r2SCAN gives a neutral phosphorus-site vacancy in Al₅P₃Se₃ in Pmm2, orthorhombic (site 1c at 0.5 0 0.75, P-rich) a defect formation energy of 4.42 eV. HSE06 predicts that a neutral Fr interstitial in Fr2Ni3S4 in Fmmm (36-atom cell, from the pure elements) (remark: doubtful: it includes the strain energy of another functional's geometry) has a defect formation energy of 2.29 eV. r2SCAN predicts that a fluorine substitutional on oxygen adjacent to a nitrogen substitutional on oxygen in bixbyite yttrium oxide (remark: F_O–N_O(+5) may not be converged) has a metastable transition level above valence band (+5/+4) of 0.13 eV. r2SCAN gives Au₂Dy₂Sn in P4₂/mnm, tetragonal an energy of formation of -0.94 eV/atom. PBEsol gives Co₃Rh₂ in Fmmm, orthorhombic a net moment of 1.19 μB/atom. r2SCAN gives La2Ta2O7F2 in C2/m an elastic constant (C46) of 1.2 GPa. r2SCAN predicts that Co₃CuSc₂ in R3̄m, rhombohedral has a site moments (Sc) of -0.31 μB and a site moments (Co) of 1.60 μB. r2SCAN gives K2Al2O3F2 in C2/m a bulk modulus of 46 GPa. HSE06 predicts that BrLu₃O₄ in P4/mmm, tetragonal has a lattice constant a of 3.852 Å, a lattice constant c of 8.953 Å, a density of 8.360 g/cm³ and a mean distance to the nearest neighbour of 2.324 Å. r2SCAN + spin-orbit coupling predicts that BaAsSe2 in C2 has a undoped Seebeck coefficient with scattering by density of states (900 K) of -756 μV/K. HSE06 predicts that C₁₀H₁₁ClN₂OS in P1̄, triclinic has a computed band gap of 4.02 eV. r2SCAN+rVV10 gives Cd₃MnS₄ in P4̄3m, cubic an energy of formation of -0.85 eV/atom. r2SCAN predicts that Sr3PdSn3Ge2 in P-62m has a permittivity at 633 nm (ε1) of -4.1 and a permittivity at 633 nm (ε2) of 18. r2SCAN gives CrVO4-type indium phosphate (at 300 K) a frequency below which heat is carried in 100 nm grains (50%) of 92 cm-1 and a frequency below which heat is carried in 100 nm grains (90%) of 217 cm-1. PBEsol predicts that C₄CrHfSi₂ in P3m1, trigonal (on the lattice of HfTaSi2C4) has a lowest optical phonon at the zone centre (negative if imaginary) of 58.48 cm⁻¹. r2SCAN predicts that MgAg2SnSe4 in P-42m (remark: without LO-TO splitting) has a top optical phonon of 286 cm-1. r2SCAN+rVV10 with HSE06 band edges predicts that the cubic FeSi(100)/cubic In₂O₃(100) interface has a valence offset (film less substrate) of 2.44 eV and a conduction offset (film less substrate) of 1.30 eV. PET-OMat-S (machine-learned potential) gives Nb4SiC2P in P-6m2 a bulk modulus of 197 GPa. r2SCAN+U predicts that Fe₂O₇Pt₂ in Fd3̄m, cubic has a gap slope with pressure of 13.4 meV/GPa, a computed gap slope with log volume of -3.05 eV, a computed least direct gap slope with log volume of -3.05 eV, a log moment slope with log volume of 0.05 and a hydrostatic bulk modulus of 228 GPa. r2SCAN gives S₂Sc₄Sn in Cmcm, orthorhombic a colour CIELAB (L*) of 71, a colour CIELAB (a*) of 4, a colour CIELAB (b*) of 1 and a colour CIELAB (C*) of 4. HSE06 predicts that the (101) surface of CuGaSeS in I212121 (ending in Cu over S, from the bulk band edges) has a surface ionization energy of 5.73 eV. r2SCAN+U predicts that Br₆CsSrU in P3̄1c, trigonal has a distance to the next valence band of its spin of 0.00 eV and a distance to the valence top of the other spin of 2.59 eV. Boltzmann equation in r2SCAN predicts that Pd₃Pt₅Se₈ in Pmmm, orthorhombic (remark: without scattering by electrons) has a ratio of the best direction's lattice thermal conductivity to the worst's at 300 K by the Boltzmann equation in r2SCAN of 1.99, a lattice thermal conductivity in its worst direction at 300 K by the Boltzmann equation in r2SCAN of 12.08 W/(m K), a mean lattice thermal conductivity at 300 K by the Boltzmann equation in r2SCAN of 19.63 W/(m K) and a mean lattice thermal conductivity in r2SCAN at 300 K in grains of 50 nm of 7.6 W/(m K). r2SCAN+rVV10 predicts that ScHCl in R-3m has a permittivity at 633 nm (ε1) of 3.5 and a permittivity at 633 nm (ε2) of 8.7.